1. olivine cobalt(III) phosphate: r2SCAN+U net spin moment 0.00 μ_B/atom
2. ordered RbTa0.5Nb0.5O3 (space group C2/m, monoclinic): DFT (r2SCAN) V/N 16.7 Å³ per atom
3. AuCu3-type Pd3La, ε_biax = -2.4% in the (001) plane: PET-OMAD-S (machine-learned potential) (remark: without LO-TO splitting) ω_max(Γ) 166 1/cm
4. MoO3·H2O (space group Cmc21, orthorhombic): r2SCAN+rVV10 V/N 11.0 Å³ per atom
5. NbLiS2 (space group R3m, rhombohedral): r2SCAN+rVV10 CBM effective mass 0.66 m0
6. RuLiAs (space group P4/nmm, tetragonal): DFT (r2SCAN) formation energy from the elements -0.59 eV/atom
7. B2 cobalt monoaluminide, ε_biax = -1.5% in the (001) plane: PET-OMAD-S (machine-learned potential) V/N 11.1 Å³ per atom
8. MnCuF6 (space group Imma, orthorhombic): DFT (r2SCAN) formation energy from the elements -2.31 eV/atom